DFT results

## Zn$_2$PBr (I$\bar{4}$2d)
HSE06 hybrid DFT results
volume of the unit cell (Z = 4): 384.5 Å³
volume per atom: 24.03 Å³

## Cd5SSeTe3 (R3m)
DFT (PBEsol) results
unit cell volume (hexagonal axes, 30 atoms): 932.2 Å³
volume per atom: 31.07 Å³

## δ-GaSe
rVV10 results
unit cell volume (Z = 8): 411.1 Å³

## Ge$_3$O$_5$ (Pmmn)
r2SCAN meta-GGA results
volume of the unit cell (16 atoms): 216.0 Å³

## CSi$_3$ (P2/m)
PET-OMAD-S (machine-learned potential) results
conventional cell volume: 118.8 Å³
number of formula units Z: 2

## cubic AlN (F$\bar{4}$3m)
LAK results
volume of the conventional unit cell (Z = 4): 84.03 Å³

## HfGe3 (Pmma)
r2SCAN meta-GGA results
volume of the unit cell (Z = 20): 1518 Å³

## Y$_2$Ni intermetallic (P3m1)
r2SCAN meta-GGA results
unit cell volume: 517.0 Å³
number of atoms in the cell: 21